Calculated properties

Sc3PdS (space group Cmcm)
functional: r2SCAN
EFG Vzz (S): -0.48 ×10²¹ V/m²
asymmetry parameter of the electric field gradient at S: 0.69
absolute value of the nuclear quadrupole coupling constant of sulfur: 0.799 MHz
highest NQR transition frequency for S: 0.430 MHz